GGA-PBEsol gives OsGe2 (osmium digermanide) [C2/m, #12] a ΔHf of -0.13 eV/atom.
r2SCAN meta-GGA predicts that the (100) surface of SrCuSeF [P4/nmm] (ending in SrCuSeF over SrCuSeF, from the bulk band edges) has a surface electron affinity (EA) of 1.79 eV.
r2SCAN meta-GGA predicts that La2CuAu3Si4 [P-4m2, #115] has a V/N of 19.1 Å3/atom.
PBEsol+DMFT gives TiAu2Zn [Fm-3m, #225] a maximum PM-phase persistent d-shell moment of 0.229 μ_B, a largest unscreened (instantaneous) d-shell local moment of 1.702 μ_B and a ratio of the quasiparticle effective mass to the band mass of 1.208.